DFT results

MgCd3Zn2S6 (P3m1) by PET-MAD-S 1.6 (machine-learned potential) => unit cell volume 275.5 Å³, number of atoms in the cell 12
Cd2HgTe3 (Cmc2_1, no. 36) by Stillinger-Weber (force field) => unit cell volume 813.3 Å³, number of atoms in the cell 24
Ti5CuNi2 (I4/mmm, no. 139) by HSE06 => unit cell volume (16 atoms) 230.1 Å³
NaIn5Se4S4 (F-43m, no. 216) by r2SCAN+rVV10 => unit cell volume (56 atoms) 1391 Å³